Calculated properties

With r²SCAN+rVV10, we obtain for NiAs-type ScTe (wavelength: 633, thickness: 10) a b* value of -3, a C* (CIE L*C*h) of 7, a flat-surface solar absorptance of 58 %, a visible light transmittance of a film 10 nm thick of 63 %, a hyperbolic bandwidth of 0.00 eV and a polarization contrast in reflectance at 633 nm of 13 points.